formula; symmetry; method; result
RbZnSbCl6; P312; DFT (r2SCAN); "unit cell volume 282.1 Å³; number of formula units Z 1"
CaBe2AsP; C2/m; PBE+D3; "unit-cell volume 328.0 Å³; number of atoms in the cell 20"
pentavanadium octasulfide; C2/m; DFT (r2SCAN); "volume of the conventional unit cell 452.1 Å³; number of atoms in the cell 26; volume per atom 17.39 Å³"
Rb2AcNpO6; Fm-3m; DFT (r2SCAN); conventional cell volume (Z = 4) 725.6 Å³
YbUPo4; Imm2; r²SCAN+rVV10; "unit cell volume (12 atoms) 399.6 Å³; volume per atom 33.30 Å³"
MgTi4N5; Immm; DFT (PBEsol); unit cell volume (Z = 2) 187.2 Å³
FeCoPd3; P21/m; DFT (r2SCAN); "unit cell volume 137.5 Å³; number of atoms in the cell 10"
CsZnTlH4; I4mm; DFT (r2SCAN); "conventional cell volume 240.9 Å³; number of atoms in the cell 14; volume per atom 17.21 Å³"
Cd5STe4; I-4; hybrid DFT (HSE06); "unit cell volume 662.1 Å³; number of formula units Z 2"
LaRhSn2; Cmcm; DFT (r2SCAN); "cell volume V 398.5 Å³; number of atoms in the cell 16; volume per atom 24.91 Å³"
Mn4P2Se; R3m; r²SCAN+rVV10; "conventional cell volume (hexagonal axes, 21 atoms) 417.5 Å³; volume per atom 19.88 Å³"
HfPd3; R-3m; DFT (r2SCAN); "cell volume V (hexagonal axes, 36 atoms) 568.5 Å³; volume per atom 15.79 Å³"